First-principles data

monoclinic In₅P₃S₃ (Cm), temperature: 900, bands: hse06, carriers: electrons, doping: 19 by AMSET without the carriers' screening of phonons (r²SCAN's bands fitted to HSE06's, with spin-orbit coupling) -> Seebeck coefficient calculated with AMSET at 900 K and an electron concentration of 10¹⁹ cm⁻³ -213 μV K⁻¹, maximum n-type power factor at 900 K (AMSET) 5.5 μW/(cm K²), n-type PF_max at 900 K (AMSET, best axis) 6.1 μW/(cm K²), n-type power factor anisotropy at 900 K (AMSET, best-axis peak over worst-axis value at the same doping) 1.2, peak n-type ZT at 900 K with an assumed lattice thermal conductivity 0.38
paracostibite CoSSb, temperature: 900, bands: hse06, carriers: electrons, doping: 19 by AMSET without the carriers' screening of phonons (r²SCAN's bands fitted to HSE06's, with spin-orbit coupling) -> Seebeck coefficient calculated with AMSET at 900 K and an electron concentration of 10¹⁹ cm⁻³ -615 μV K⁻¹, maximum n-type power factor at 900 K (AMSET) 57.9 μW/(cm K²), n-type PF_max at 900 K (AMSET, best axis) 82.6 μW/(cm K²), n-type power factor anisotropy at 900 K (AMSET, best-axis peak over worst-axis value at the same doping) 1.9, peak n-type ZT at 900 K with an assumed lattice thermal conductivity 2.44